Simulation summary

With r²SCAN, we obtain for rhombohedral Mg₄SnSi (space group R3̄m) (remark: without LO-TO splitting) a top zone-centre optical mode of 282 1/cm.